DFT results

DFT-HSE06 gives Ruddlesden-Popper Rb3Cd2Cl7 a unit-cell volume of 736.2 Å³, a number of atoms in the cell of 24 and a volume per atom of 30.68 Å³. DFT-HSE06 gives BeS2 (P-42_1m) a unit cell volume of 124.3 Å³ and a number of formula units Z of 2. MACE-MPA-0 (machine-learned potential) gives Ba2CeSnO6 (P4/mmm) a unit-cell volume (10 atoms) of 162.4 Å³. MACE-MPA-0 (machine-learned potential) predicts that AuMn (Pm-3m) has a conventional cell volume of 33.29 Å³, a number of formula units Z of 1 and a volume per atom of 16.64 Å³. DFT-r2SCAN gives GaMo4S8 (F-43m) a unit cell volume of 938.1 Å³ and a number of atoms in the cell of 52. r2SCAN+rVV10 gives InSiHS (P-3m1) a cell volume of 340.3 Å³ and a number of atoms in the cell of 16. DFT-r2SCAN predicts that Pd8Sb (I4/mmm) has a volume of the unit cell (18 atoms) of 277.4 Å³. DFT (LDA) gives SrNbB4 (P6/mmm) a cell volume (Z = 1) of 64.34 Å³.